First-principles data

Compound; Space group; Method; Result
MgW4O12; P-42m; r2SCAN+U; "volume dependence of the magnetic moment, ∂ln m/∂ln V 0.94; hydrostatic bulk modulus 172 GPa"
Ta2VS6; C2/m; r2SCAN+rVV10; "volume dependence of the magnetic moment, ∂ln m/∂ln V 0.67; hydrostatic bulk modulus 31.1 GPa"
Zr2Co2Au; P4/mbm; DFT-r2SCAN; "volume dependence of the magnetic moment, ∂ln m/∂ln V 1.73; hydrostatic bulk modulus 146 GPa"
CoAuSn2; P-3m1; DFT-r2SCAN; volume dependence of the magnetic moment, ∂ln m/∂ln V 8.82
CuMnCrO4; Imma; r2SCAN+U; "volume dependence of the magnetic moment, ∂ln m/∂ln V 0.70; hydrostatic bulk modulus 177 GPa"